Calculated properties

At the DFT (r2SCAN) level, amorphous Nd2O3 on GaN (remark: a learned potential made the glass) shows an insulator density of 6.466 g/cm³ and an insulator's optical permittivity of 4.085.